When tetragonal Al₅Co (No. 140) is calculated with r²SCAN, the ρ is 3.51 g/cm³, the formation energy with respect to competing phases is 30 meV per atom, the cohesive energy (E_coh) is 4.01 eV per atom and the DOS(EF) is 0.25 per eV per atom.

When a neutral S antisite on the Se site (S_Se) (site 7 of 7) in rhombohedral ordered ZnS₀.₁₂₅Se₀.₈₇₅ (No. 160) (48 atoms per supercell) is calculated with HSE, the average nearest-neighbor outward relaxation at the defect site is -0.087 Å and the largest displacement of a host atom is 0.098 Å.

When trigonal WTiCoO₆ (No. 163) is calculated with r2SCAN+U, the splitting between the top valence band and the next same-spin band is 0.10 eV.

When tetragonal Al₃Ni₃PtCo(110) surface (No. 99) (film thickness 10.0 Å) is calculated with r2SCAN+rVV10, the vacuum work function is 5.00 eV.

When Ta2W3Mo2 (R-3m) is calculated with r²SCAN, the N(EF) is 0.39 per eV per atom.

When monoclinic Fe₃CaSi₄O₁₂ (No. 5) is calculated with r2SCAN+U shifted to the HSE06 gap, the refractive index in the long-wavelength limit is 1.75, the ε_inf is 3.06, the 589 nm refractive index is 1.77, the birefringence in the long-wavelength limit is 0.032, the optical birefringence at 589 nm is 0.035 and the Abbe number Vd is 44.

When a Mg interstitial (Mgᵢ) in rhombohedral ordered Hg₀.₅Cd₀.₅Te (No. 160) is calculated with r2SCAN+rVV10, the insertion voltage V_ins (one Mg atom added) is -0.36 V, the relaxation volume of one Mg interstitial is 36.9 Å³ and the change in total magnetic moment of the cell on adding one Mg atom is 0.00 μB.

When SrMgS2O8 (R-3) (+1.5% biaxial strain in the (0001) plane) is calculated with HSE, the frequency of the lowest Γ-point optical mode (negative values denote imaginary frequencies) is 73.97 cm⁻¹.

We ran r2SCAN+rVV10 on β-MnS(111) surface (remark: may be polar) and found that its surface energy γ is 1.23 J/m^2.

When monoclinic In₂Tl₃Cl₂Br₃ (No. 8) ((001)-plane biaxial strain: +1.2%) is calculated with GGA-PBEsol (remark: without LO-TO splitting), the highest-frequency Γ mode without LO–TO splitting is 125 cm⁻¹.

When cubic RhRuTaMg (No. 216) is calculated with PBEsol + SOC, the electron-phonon coupling strength is 0.04, the relative contribution of the three lowest phonon branches to λ is 29 %, the superconducting critical temperature Tc is 0.00 K, the superconducting Tc from anisotropic theory is 0.00 K, the Sommerfeld constant γ including the electron-phonon factor (1 + λ) is 0.91 mJ/(K² mol of formula units) and the N_↑(EF) + N_↓(EF) is 0.09 per eV per atom.

When a La substitutional on Li (La_Li) in ferroelectric NbLiO₃ (No. 161) is calculated with r2SCAN with HSE06 band edges (remark: further charges may be stable), the emission FWHM at 300 K for electron capture in charge state +3 is 0.66 eV.